With r2SCAN, we obtain for Pd9Ga2Te (P4/mmm, No. 123) an interband ε2 (0.5 eV) of 56, an interband ε2 (0.75 eV) of 40, an interband ε2 (1 eV) of 49, an interband ε2 (1.25 eV) of 47, an interband ε2 (1.5 eV) of 43 and an interband ε2 (2 eV) of 31.

With r2SCAN, we obtain for ScRhZn (Cmcm, No. 63) an interband ε2 (0.5 eV) of 92, an interband ε2 (0.75 eV) of 43, an interband ε2 (1 eV) of 24, an interband ε2 (1.25 eV) of 15, an interband ε2 (1.5 eV) of 14 and an interband ε2 (2 eV) of 14.

Calculations on Y2AgAu3Ga4 (P-4m2) with r2SCAN yield an interband ε2 (0.5 eV) of 51, an interband ε2 (0.75 eV) of 37, an interband ε2 (1 eV) of 21, an interband ε2 (1.25 eV) of 16, an interband ε2 (1.5 eV) of 18 and an interband ε2 (2 eV) of 13.

Calculations on AgPoF6 (Fm-3m, No. 225) with r2SCAN yield an interband ε2 (0.5 eV) of 2.0, an interband ε2 (0.75 eV) of 8.3, an interband ε2 (1 eV) of 11, an interband ε2 (1.25 eV) of 1.5, an interband ε2 (1.5 eV) of 0.02 and an interband ε2 (2 eV) of 0.12.

With r2SCAN, we obtain for ordered CaPd2As1.5P0.5 (P-4m2, No. 115) an interband ε2 (3 eV) of 6.2 and an interband ε2 (5 eV) of 6.0.

Calculations on Pd6SnB2 (C2/m, No. 12) with r2SCAN yield an interband ε2 (0.5 eV) of 46, an interband ε2 (0.75 eV) of 23, an interband ε2 (1 eV) of 19, an interband ε2 (1.25 eV) of 16, an interband ε2 (1.5 eV) of 14 and an interband ε2 (2 eV) of 13.

Calculations on La2ZnSb4 (P-4m2, No. 115) with r²SCAN+rVV10 yield an interband ε2 (0.5 eV) of 25, an interband ε2 (0.75 eV) of 20, an interband ε2 (1 eV) of 13, an interband ε2 (1.25 eV) of 8.0, an interband ε2 (1.5 eV) of 7.8 and an interband ε2 (2 eV) of 13.

With r2SCAN, we obtain for Mg6AgIn2 (P-62m, No. 189) an interband ε2 (0.5 eV) of 115, an interband ε2 (0.75 eV) of 66, an interband ε2 (1 eV) of 42, an interband ε2 (1.25 eV) of 41, an interband ε2 (1.5 eV) of 62 and an interband ε2 (2 eV) of 23.

Calculations on Hf2MoAl (P4/mmm) with r2SCAN yield an interband ε2 (3 eV) of 25 and an interband ε2 (5 eV) of 9.4.

Calculations on ScZrFeCo (F-43m, No. 216) with r2SCAN yield an interband ε2 (0.5 eV) of 23, an interband ε2 (0.75 eV) of 27, an interband ε2 (1 eV) of 38, an interband ε2 (1.25 eV) of 37, an interband ε2 (1.5 eV) of 31 and an interband ε2 (2 eV) of 22.

Calculations on Sr3Ag2 (P4/mbm) with r2SCAN yield an interband ε2 (3 eV) of 3.3 and an interband ε2 (5 eV) of 2.4.

Calculations on Hf4O (Cmce, No. 64) with r2SCAN yield an interband ε2 (3 eV) of 14 and an interband ε2 (5 eV) of 7.0.

Calculations on YMg2Al2 (I4/mmm, No. 139) with r2SCAN yield an interband ε2 (0.5 eV) of 42, an interband ε2 (0.75 eV) of 39, an interband ε2 (1 eV) of 37, an interband ε2 (1.25 eV) of 30, an interband ε2 (1.5 eV) of 31 and an interband ε2 (2 eV) of 18.

Calculations on U6Ni (I4/mcm, No. 140) with r2SCAN yield an interband ε2 (0.5 eV) of 201, an interband ε2 (0.75 eV) of 136, an interband ε2 (1 eV) of 93, an interband ε2 (1.25 eV) of 71, an interband ε2 (1.5 eV) of 57 and an interband ε2 (2 eV) of 40.

With r2SCAN, we obtain for Hf2CuAl3 (Cm, No. 8) an interband ε2 (0.5 eV) of 51, an interband ε2 (0.75 eV) of 36, an interband ε2 (1 eV) of 30, an interband ε2 (1.25 eV) of 23, an interband ε2 (1.5 eV) of 20 and an interband ε2 (2 eV) of 19.

With r2SCAN, we obtain for Sr3Pt4Ge4 (Immm) an interband ε2 (0.5 eV) of 57, an interband ε2 (0.75 eV) of 44, an interband ε2 (1 eV) of 24, an interband ε2 (1.25 eV) of 24, an interband ε2 (1.5 eV) of 21 and an interband ε2 (2 eV) of 9.4.